First-principles data

Formula, Symmetry, Theory, Unit cell volume [Å³], Number of formula units Z, Volume per atom [Å³]
ZrTaSi₂, "P2₁/m, monoclinic", MS-PBEl, 130.2, 2, 16.28